First-principles data

According to MACE-MPA-0 (machine-learned potential), rubidium hafnium chloride (No. 148) has a unit cell volume (hexagonal axes) of 858.3 Å³ and a number of formula units Z of 3. At the PBE+D3(BJ) level, Li12Cl9IBr2 (No. 12) shows a cell volume (Z = 2) of 834.0 Å³. According to r2SCAN, ZnPd9Cr2 (No. 123) has a unit-cell volume (Z = 1) of 176.0 Å³. At the r2SCAN level, TlSbO2 (No. 82) shows a unit-cell volume of 635.8 Å³, a number of formula units Z of 8 and a volume per atom of 19.87 Å³. According to SCAN, Cu3Au-type SnPt3 has a cell volume (Z = 1) of 63.13 Å³. According to BEEF-vdW, NiTi2La (No. 123) has a volume of the conventional unit cell (4 atoms) of 76.93 Å³. According to LDA, TiWCoCu (Pmmm) has a cell volume V (Z = 1) of 50.41 Å³. At the LDA level, GaB2NAs2 (P3m1) shows a unit cell volume of 77.41 Å³ and a number of formula units Z of 1. According to SevenNet-l3i5 (machine-learned potential), FeGaAl (I4mm) has a unit cell volume of 78.11 Å³ and a number of atoms in the cell of 6. At the r2SCAN+U level, LiTlNiF6 (P42nm) shows a unit cell volume (Z = 2) of 221.8 Å³. According to r2SCAN+rVV10, SnNaSbTe3 (No. 156) has a cell volume V (Z = 1) of 188.9 Å³. According to PW91, carbon dioxide (No. 180) has a cell volume V (9 atoms) of 74.90 Å³. At the rev-vdW-DF2 level, cadmium selenide (No. 166) shows a volume of the conventional unit cell (hexagonal axes, 12 atoms) of 369.5 Å³. At the r2SCAN level, Sc3LuO6 (No. 24) shows a unit cell volume (Z = 8) of 990.4 Å³. According to PBEsol, LiPbSeF (No. 129) has a conventional cell volume (Z = 2) of 149.3 Å³. According to LDA, magnesium zirconate (No. 148) has a unit-cell volume (hexagonal axes, Z = 6) of 339.0 Å³ and a volume per atom of 11.30 Å³.